Computed values

1. MnNiAs (P63mc): r2SCAN total spin moment 4.04 μB per formula unit
2. chalcopyrite ZnSiAs2: r2SCAN+rVV10 total magnetic moment 0.00 μB/formula unit
3. Nb5Fe4Au (P4/mmm): PBEsol (remark: doubtful; another spin order may be lower) total spin moment per formula unit 3.59 μB
4. FeCoPdNi (Pmmm): r2SCAN (remark: another spin order may be lower) total spin moment 6.02 μB/formula unit